DFT results

MgAl2SiN4 (space group I-42m) | r²SCAN+rVV10 | unit cell volume (Z = 2) 167.2 Å³
TaNi2Cu (space group I4/mmm) | r2SCAN meta-GGA | unit cell volume (Z = 2) 98.79 Å³
ZnSiN2 (space group R3m) | DFT (PBE) | unit cell volume (hexagonal axes) 129.4 Å³ | number of atoms in the cell 12
In2ScBN4 (space group R3m) | HSE06 hybrid DFT | unit cell volume (hexagonal axes) 308.9 Å³ | number of atoms in the cell 24
MnS (space group I-4m2) | B3LYP | unit cell volume 91.19 Å³ | number of atoms in the cell 4 | volume per atom 22.80 Å³
Cu7AuAl16 (space group Fm-3m) | r2SCAN meta-GGA | unit cell volume 1539 Å³ | number of atoms in the cell 96 | volume per atom 16.03 Å³
LaAuAl (space group Imm2) | DFT (PBEsol) | unit cell volume (12 atoms) 272.9 Å³ | volume per atom 22.74 Å³
NaBe4P3 (space group R-3m) | SevenNet-l3i5 (machine-learned potential) | unit cell volume (hexagonal axes) 347.2 Å³ | number of atoms in the cell 24
Hg6S2SeTe3 (space group Pmmm) | r²SCAN+rVV10 | unit cell volume (Z = 1) 296.7 Å³ | volume per atom 24.73 Å³
Bi2O3 (space group C2/c) | r²SCAN+rVV10 | unit cell volume (40 atoms) 654.8 Å³
Y5ScNi2Zn4 (space group C2/m) | HSE06 hybrid DFT | unit cell volume (Z = 2) 505.0 Å³
Pb2CdSnSe4 (space group R3m) | DFT (PBEsol) | unit cell volume (hexagonal axes, 24 atoms) 631.0 Å³
ordered Hf0.5Ti0.5O2 (space group I-4m2) | rSCAN | unit cell volume 151.3 Å³ | number of atoms in the cell 12
SrGeB2Se6 (space group P1) | HSEsol | unit cell volume (Z = 1) 219.0 Å³
ordered NbCu2Al0.5Ga0.5 (space group P4/mmm) | r2SCAN meta-GGA | unit cell volume 110.8 Å³ | number of atoms in the cell 8
CoSbTe (space group P213) | r²SCAN+rVV10 | unit cell volume 241.2 Å³ | number of formula units Z 4